{"compound": "Ti5Pd5Pt2", "space_group": "C2/m, #12", "method": "r²SCAN", "intraband plasma frequency [eV]": 2.67, "rms Fermi velocity ⟨v_F²⟩^(1/2) [×10⁵ m/s]": 2.35, "figure of merit ρ0λ [×10⁻¹⁶ Ω m²]": 17.5, "minimum plasma frequency [eV]": 2.08, "Drude plasma energy (maximum over directions) [eV]": 3.27, "resistivity × MFP along the best axis [×10⁻¹⁶ Ω m²]": 11.3}
{"compound": "Zr2Pt9Sn", "space_group": "P4/mmm, #123", "method": "r²SCAN", "intraband plasma frequency [eV]": 1.64, "rms Fermi velocity ⟨v_F²⟩^(1/2) [×10⁵ m/s]": 2.87, "figure of merit ρ0λ [×10⁻¹⁶ Ω m²]": 59.7, "minimum plasma frequency [eV]": 1.36, "Drude plasma energy (maximum over directions) [eV]": 1.77, "resistivity × MFP along the best axis [×10⁻¹⁶ Ω m²]": 51.8}
{"compound": "Nb4Mn5Al", "space_group": "P4/mmm, #123", "method": "r²SCAN", "intraband plasma frequency [eV]": 3.43, "rms Fermi velocity ⟨v_F²⟩^(1/2) [×10⁵ m/s]": 4.08, "figure of merit ρ0λ [×10⁻¹⁶ Ω m²]": 19.2, "minimum plasma frequency [eV]": 1.85, "Drude plasma energy (maximum over directions) [eV]": 4.00, "resistivity × MFP along the best axis [×10⁻¹⁶ Ω m²]": 14.4}
{"compound": "CaCu2Zn2", "space_group": "I4/mmm, #139", "method": "r²SCAN", "intraband plasma frequency [eV]": 6.01, "rms Fermi velocity ⟨v_F²⟩^(1/2) [×10⁵ m/s]": 7.37, "figure of merit ρ0λ [×10⁻¹⁶ Ω m²]": 10.6, "minimum plasma frequency [eV]": 4.55, "Drude plasma energy (maximum over directions) [eV]": 6.62, "resistivity × MFP along the best axis [×10⁻¹⁶ Ω m²]": 8.85}
{"compound": "Ti4Zn5Al2", "space_group": "P2/m, #10", "method": "r²SCAN", "intraband plasma frequency [eV]": 2.33, "rms Fermi velocity ⟨v_F²⟩^(1/2) [×10⁵ m/s]": 2.63, "figure of merit ρ0λ [×10⁻¹⁶ Ω m²]": 27.6, "minimum plasma frequency [eV]": 1.68, "Drude plasma energy (maximum over directions) [eV]": 3.07, "resistivity × MFP along the best axis [×10⁻¹⁶ Ω m²]": 17.6}
{"compound": "Cr5Rh", "space_group": "P4/mmm, #123", "method": "r²SCAN", "intraband plasma frequency [eV]": 3.29, "rms Fermi velocity ⟨v_F²⟩^(1/2) [×10⁵ m/s]": 2.87, "figure of merit ρ0λ [×10⁻¹⁶ Ω m²]": 15.3, "minimum plasma frequency [eV]": 2.49, "Drude plasma energy (maximum over directions) [eV]": 3.63, "resistivity × MFP along the best axis [×10⁻¹⁶ Ω m²]": 12.5}
{"compound": "Ba5Zn", "space_group": "C2/m", "method": "r²SCAN", "intraband plasma frequency [eV]": 2.01, "rms Fermi velocity ⟨v_F²⟩^(1/2) [×10⁵ m/s]": 2.94, "figure of merit ρ0λ [×10⁻¹⁶ Ω m²]": 37.4, "minimum plasma frequency [eV]": 1.58, "Drude plasma energy (maximum over directions) [eV]": 2.35, "resistivity × MFP along the best axis [×10⁻¹⁶ Ω m²]": 27.9}
{"compound": "Cr2Pu3N6", "space_group": "I4/mmm, #139", "method": "r²SCAN", "intraband plasma frequency [eV]": 1.66, "rms Fermi velocity ⟨v_F²⟩^(1/2) [×10⁵ m/s]": 1.65, "figure of merit ρ0λ [×10⁻¹⁶ Ω m²]": 33.7, "minimum plasma frequency [eV]": 0.42, "Drude plasma energy (maximum over directions) [eV]": 2.01, "resistivity × MFP along the best axis [×10⁻¹⁶ Ω m²]": 23.3}
{"compound": "Mn2Rh3Pt4", "space_group": "C2/m, #12", "method": "r²SCAN", "intraband plasma frequency [eV]": 2.78, "rms Fermi velocity ⟨v_F²⟩^(1/2) [×10⁵ m/s]": 2.07, "figure of merit ρ0λ [×10⁻¹⁶ Ω m²]": 14.9, "minimum plasma frequency [eV]": 2.39, "Drude plasma energy (maximum over directions) [eV]": 3.09, "resistivity × MFP along the best axis [×10⁻¹⁶ Ω m²]": 12.9}
{"compound": "ScHf3Zn4", "space_group": "Pmmm, #47", "method": "r²SCAN", "intraband plasma frequency [eV]": 3.03, "rms Fermi velocity ⟨v_F²⟩^(1/2) [×10⁵ m/s]": 3.24, "figure of merit ρ0λ [×10⁻¹⁶ Ω m²]": 19.7, "minimum plasma frequency [eV]": 2.64, "Drude plasma energy (maximum over directions) [eV]": 3.28, "resistivity × MFP along the best axis [×10⁻¹⁶ Ω m²]": 17.5}
{"compound": "YNb2N4", "space_group": "Cmcm", "method": "r²SCAN", "intraband plasma frequency [eV]": 2.66, "rms Fermi velocity ⟨v_F²⟩^(1/2) [×10⁵ m/s]": 4.18, "figure of merit ρ0λ [×10⁻¹⁶ Ω m²]": 34.1, "minimum plasma frequency [eV]": 1.33, "Drude plasma energy (maximum over directions) [eV]": 4.14, "resistivity × MFP along the best axis [×10⁻¹⁶ Ω m²]": 15.9}
{"compound": "ScHfZrIn", "space_group": "P4/nmm, #129", "method": "r²SCAN", "intraband plasma frequency [eV]": 2.11, "rms Fermi velocity ⟨v_F²⟩^(1/2) [×10⁵ m/s]": 2.11, "figure of merit ρ0λ [×10⁻¹⁶ Ω m²]": 25.3, "minimum plasma frequency [eV]": 1.92, "Drude plasma energy (maximum over directions) [eV]": 2.20, "resistivity × MFP along the best axis [×10⁻¹⁶ Ω m²]": 23.6}